Calculations on Sn$_{3}$TeSe$_{3}$ (space group P2$_{1}$/m) with r2SCAN+rVV10 yield a Sn–Se nearest-neighbor distance of 2.72 Å and a Sn–Te nearest-neighbor distance of 2.99 Å.
Calculations on Sr2Hf3S8 (space group C2/m) with r2SCAN+rVV10 yield a max. phonon frequency of 368 1/cm, a first moment of the normalized phonon density of states of 193 1/cm, a Debye temperature from the mean phonon frequency of 371 K, a largest phonon band gap of 0 1/cm, a vibrational energy at 0 K of 36.0 meV/atom and a c$_{v}$ at 298 K of 0.307 kJ/(kg K).
With r2SCAN+rVV10 shifted to the HSE06 gap, we obtain for C$_{15}$H$_{19}$NO$_{2}$ (space group P-1) a 589 nm refractive index for polarization 34° off the c-axis of 1.65, a real part of the refractive index at 589 nm with the electric field 10° off the b axis of 1.67 and a principal refractive index at 589 nm (22° from a) of 1.75.
Calculations on MgAu$_{2}$SnTe$_{4}$ (space group I-4) with HISS yield a computed E$_{g}$ (direct) of 0.507 eV.
Calculations on tetragonal SrS$_{2}$(112) on orthorhombic BiInO$_{3}$(010), coincidence cell 2 with r2SCAN+rVV10 with HSE06 band edges yield a valence band offset (film relative to the substrate) of 1.94 eV and a conduction band offset (film relative to the substrate) of 0.482 eV.
With r2SCAN+rVV10, we obtain for SeIBr (space group Cm) an average net Bader charge per Se atom of 0.18 e, an average net Bader charge per I atom of 0.12 e and an average net Bader charge per Br atom of -0.30 e.
With r2SCAN meta-GGA, we obtain for Ta6W5Ge (space group Immm) an electric field gradient (EFG) V$_{zz}$ at germanium nuclei of -1.67 ×10²¹ V/m², a (V$_{xx}$ − V$_{yy}$)/V$_{zz}$ at the Ge site of 0.84, a Ge quadrupolar coupling magnitude of 7.93 MHz and a highest zero-field quadrupole resonance frequency of the Ge nuclei of 1.24 MHz.
Calculations on AlGa$_{3}$Se$_{6}$ (space group Cm) with r2SCAN+SOC yield an E$_{form}$ of -0.77 eV per atom.
Calculations on Ca$_{2}$In$_{5}$Bi (space group Pbam) with r2SCAN meta-GGA yield an interband contribution to ε$_{2}$ at 0.5 eV of 144, an interband contribution to ε$_{2}$ at 0.75 eV of 74, an interband contribution to ε$_{2}$ at 1 eV of 50, an interband contribution to ε$_{2}$ at 1.25 eV of 34, an interband contribution to ε$_{2}$ at 1.5 eV of 26 and an interband contribution to ε$_{2}$ at 2 eV of 15.
With HSE06 + SOC, we obtain for hole transport in Ca$_{2}$Hf$_{7}$O$_{16}$ (space group R-3) a maximum power factor divided by relaxation time at room temperature of 6.9 ×10¹⁰ W/(m K² s), a maximum power factor divided by relaxation time at 600 K of 12 ×10¹⁰ W/(m K² s) and a maximum power factor divided by relaxation time at 900 K of 16 ×10¹⁰ W/(m K² s).
With DFT (PBEsol), we obtain for the (001) facet of Ni$_{3}$Si$_{4}$ (space group C2/m) (slab thickness = 4.5 Å) a surface formation energy of 1.80 J m-2.
With r2SCAN+U, we obtain for RbPu(CO$_{3}$)$_{2}$ (space group C2/c) a distance to the convex hull of 0.0 meV/atom and a theoretical density of 5.14 g/cm3.
With r2SCAN meta-GGA, we obtain for Na$_{5}$Pr$_{4}$Ge$_{4}$O$_{16}$F (space group I-4) (300 K) a third-order force as a percentage of the second-order force for classical thermal displacements of 17, a four-phonon percentage of the total scattering rate of heat-carrying phonons of 15 and a tunnelling contribution as a percentage of thermal conductivity of 40.
Calculations on the (1-10) surface of Ba2Cu2CrF12 (space group P-1) (ending in F over F, F and Cu) with r2SCAN meta-GGA yield a magnetic moment within the atomic spheres of the uppermost Cu atoms of 0.79 μ_B and a magnetic moment within the atomic spheres of the uppermost Cr atoms of 1.85 μ_B.
Calculations on Sc2BiN (space group P4/nmm) with r2SCAN meta-GGA yield an interband contribution to ε$_{2}$ at 0.5 eV of 29, an interband contribution to ε$_{2}$ at 0.75 eV of 17, an interband contribution to ε$_{2}$ at 1 eV of 20, an interband contribution to ε$_{2}$ at 1.25 eV of 15, an interband contribution to ε$_{2}$ at 1.5 eV of 13 and an interband contribution to ε$_{2}$ at 2 eV of 12.
Calculations on a neutral K vacancy (site 1 of 2) in K2CaSnO4 (space group P2/m) (32-atom cell) with r2SCAN+D3(BJ)-ATM yield a total magnetic moment per cell of 1 μ_B and a maximum local spin moment of 0.118 μ_B.
With r2SCAN+rVV10, we obtain for the (11-1) facet of Sn$_{8}$Si$_{4}$TeSe$_{5}$S$_{10}$ (space group P1) a surface formation energy of 0.32 J m-2.
With MACE-MPA-0 (machine-learned potential), we obtain for Sc$_{4}$PtNi$_{2}$Sn (space group R-3m) a VRH shear modulus G of 19.85 GPa, a VRH Young's modulus of 55.58 GPa, an elastic constant C$_{11}$ of 132.8 GPa, an elastic constant C$_{12}$ of 87.78 GPa, an elastic constant C$_{13}$ of 65.98 GPa and an elastic constant C$_{33}$ of 129.9 GPa.
With r2SCAN meta-GGA, we obtain for WNiP$_{2}$ (space group P6$_{3}$/mmc) a Ni–P nearest-neighbor distance of 2.30 Å and a W–P nearest-neighbor distance of 2.46 Å.
Calculations on LiScRhBi (space group F-43m) with HSE06 hybrid DFT yield a computed direct gap E$_{g}$^dir of 0.64 eV.
Calculations on Li$_{2}$CaSiO$_{4}$ (space group I-42m) with G0W0@r2SCAN yield a minimum vertical band gap from one-shot GW with spin-orbit coupling of 9.12 eV and a computed E$_{g}$,dir − E$_{g}$ (G0W0+SOC) of 0.48 eV.
With r2SCAN shifted to the HSE06 gap, we obtain for Ag$_{2}$BiO$_{3}$ (space group Pnn2) a real part of the refractive index for E ∥ a at 589 nm of 2.99, a refractive index along the b axis at 589 nm of 2.70 and a n (E ∥ c, λ = 589 nm) of 3.44.
Calculations on Sr$_{2}$CuPbTe$_{4}$ (space group P2/m) with r2SCAN meta-GGA yield a lowest optical-branch frequency at the BZ center (negative for an imaginary mode) of 16.13 1/cm.
With r2SCAN meta-GGA, we obtain for the (001) facet of Cu$_{2}$In$_{2}$O$_{5}$ (space group Pna2$_{1}$) (O termination above In, from the bulk band edges) a surface ionization potential of 5.49 eV.
Calculations on Sc$_{4}$CSe$_{2}$ (space group Cmmm) with r2SCAN meta-GGA yield a partial DOS of Sc 3d states at E$_{F}$ per eV and Sc atom of 0.93, a partial DOS of C 2p states at E$_{F}$ per eV and C atom of 0.072 and a partial DOS of Se 4p states at E$_{F}$ per eV and Se atom of 0.056.
With r2SCAN meta-GGA, we obtain for MgPd6Zn (space group P4/mmm) an average net Bader charge per Mg atom of 1.62 e, an average net Bader charge per Pd atom of -0.37 e and an average net Bader charge per Zn atom of 0.58 e.
Calculations on Mo3Zr on amorphous ZrO2 with r2SCAN meta-GGA (remark: a learned potential made the glass; this method failed a lab check: effective work function on HfO₂) yield an effective work function (EWF) of 3.795 eV.
With r2SCAN meta-GGA, we obtain for La$_{2}$Cu$_{2}$Zn (space group Cmmm) an interband contribution to ε$_{2}$ at 0.5 eV of 78, an interband contribution to ε$_{2}$ at 0.75 eV of 59, an interband contribution to ε$_{2}$ at 1 eV of 40, an interband contribution to ε$_{2}$ at 1.25 eV of 34, an interband contribution to ε$_{2}$ at 1.5 eV of 25 and an interband contribution to ε$_{2}$ at 2 eV of 14.
With r2SCAN+SOC, we obtain for a neutral molybdenum-site vacancy (V$_{\mathrm{Mo}}$) (site 6 of 6) in TiNbMo$_{14}$ (space group Cmmm) (32-atom supercell, elemental reference states) (remark: doubtful: it includes the strain energy of another functional's geometry) an E$_{f}$ of 3.41 eV.
With r2SCAN meta-GGA, we obtain for Y$_{2}$Rh$_{5}$InAl$_{2}$ (space group P4/mbm) a volume of 17.0 Å³/atom.
With r2SCAN+U, we obtain for MoO(SO$_{4}$) (space group P-1) an E$_{form}$ of -1.72 eV per atom.
With r2SCAN meta-GGA, we obtain for In$_{2}$TaO$_{5}$ (space group P-1) an E$_{form}$ of -2.32 eV per atom.